At the DFT-r2SCAN level, the thallium bismuth cadmium fluoride TlBiCdF6 [P-31c] shows a conventional cell volume (Z = 2) of 360.5 Å³. According to DFT-PBE, BiAs (bismuth arsenide) [R3m] has a conventional cell volume (hexagonal axes, Z = 3) of 174.4 Å³.